monoclinic Ru2Pt2PdMn2Ni in C2/m was studied in PET-OMat-S (machine-learned potential) (remark: without LO-TO splitting), where its highest-frequency Γ mode without LO–TO splitting equals 247 1/cm.
rhombohedral Fr2LiAl3F12 in R-3m was studied in r²SCAN, where its ab-plane effective electron mass equals 0.46 m_0 and its electron effective mass me* along the c direction equals 0.44 m_0.
Within r²SCAN, orthorhombic Sb4O4TeS in Cmmm is found to have an atomic volume of 17.5 Å³ per atom.
Within r²SCAN, tetragonal PdCu4Ga4 in I4/mmm is found to have an interband ε2 at 3 eV of 12 and an interband ε2 at 5 eV of 7.2.
Within r2SCAN+rVV10, melt-quenched amorphous Al0.55La0.23Mg0.22O1.249N0.094 (remark: a learned potential made the glass) is found to have a constant-volume specific heat (harmonic approximation, 100 K) of 0.206 J/(g K), a constant-volume specific heat (harmonic approximation, 150 K) of 0.327 J/(g K), a constant-volume specific heat (harmonic approximation, 200 K) of 0.426 J/(g K), a constant-volume specific heat (harmonic approximation, 250 K) of 0.504 J/(g K), a constant-volume specific heat (harmonic approximation, 300 K) of 0.563 J/(g K) and a constant-volume specific heat (harmonic approximation, 400 K) of 0.642 J/(g K).
monoclinic Y4Co4Ga in C2/m (compare: mixture) was studied in RPBE, where its volume calculated with the RPBE functional equals 19.93 Å³ per atom, its formation energy computed using the RPBE functional equals -0.290 eV/atom and its largest atomic magnetic moment calculated with the RPBE functional equals 0.70 μ_B.
monoclinic Ni(H2PO4)2·2H2O in P2_1/c was studied in r2SCAN+U+rVV10, where its maximum local spin magnetic moment μ_spin within a sphere equals 1.75 μ_B, its splitting between spin-up and spin-down bands averaged over the top 1 eV of filled states equals 0.030 eV, its mean spin-splitting energy over the first 1 eV of the unoccupied bands equals 0.001 eV and its energy difference E_non-AM − EAM between the most stable non-altermagnetic and altermagnetic orders equals -0.2 meV per magnetic atom.
Within r2SCAN+rVV10, orthorhombic Fr2LiTaS4 in Fddd is found to have an atomic volume of 32.3 Å³ per atom.